First-principles data

At the G0W0 with the Bethe-Salpeter equation (from r2SCAN) level, rhombohedral lanthanum aluminium oxide shows a lowest G₀W₀-BSE excitation energy at Q = 0 of 6.06 eV and a calculated electron–hole binding energy counted in the optical gap E_opt of 0.34 eV.

At the G0W0 with the Bethe-Salpeter equation (from r2SCAN) level, Mg4ZnO5 in C2/m shows a lowest G₀W₀-BSE excitation energy at Q = 0 of 6.43 eV and a calculated electron–hole binding energy counted in the optical gap E_opt of 0.65 eV.